DFT results

Crystal, Symmetry, Functional, Result
alpha-Zr, P63/mmc, PBEsol, volume of the unit cell (2 atoms) 44.94 Å³; volume per atom 22.47 Å³
CrB-type YSi, Cmcm, HSE06, volume of the unit cell (8 atoms) 172.3 Å³
CsCl-type CaPd, Pm-3m, r2SCAN, volume of the unit cell (2 atoms) 43.02 Å³; volume per atom 21.51 Å³
gamma''-iron mononitride, -, PBEsol, volume of the unit cell (8 atoms) 73.42 Å³; volume per atom 9.177 Å³
CuReO4 (copper(I) perrhenate), I-4, PBE, volume of the unit cell 312.6 Å³; number of atoms in the cell 12; volume per atom 26.05 Å³
Ac4Ir6O19, I23, r2SCAN, volume of the unit cell (58 atoms) 777.2 Å³
Cd4SeTe3, Pmm2, PET-MAD-S 1.6+D3(BJ) (machine-learned potential), volume of the unit cell 263.5 Å³; number of formula units Z 1
F6GeNaRb, P312, PBEsol, volume of the unit cell (9 atoms) 156.0 Å³
ReSTe, F-43m, PBEsol, volume of the unit cell (Z = 16) 1017 Å³
Ag4Zn2InGa, Cmmm, OFR2, volume of the unit cell 265.7 Å³; number of formula units Z 2
chalcopyrite cadmium germanium arsenide, -, PBEsol, volume of the unit cell 399.5 Å³; number of formula units Z 4
Pb2ZrHfO6, Amm2, MACE-MPA-0 (machine-learned potential), volume of the unit cell 298.6 Å³; number of atoms in the cell 20